Computed values

Crystal  Space group  System  Functional  Remark  Energy of formation [eV]
Fe2(SeO3)3  P63/m  neutral Fe vacancy, Fe-rich  r2SCAN+U  -  7.27
strontium rhodium nitride Sr3RhN3  P6_3/m, hexagonal  neutral interstitial Sr, pure-element reservoirs, 28-atom supercell  DFT-LDA  doubtful: it includes the strain energy of another functional's geometry  0.67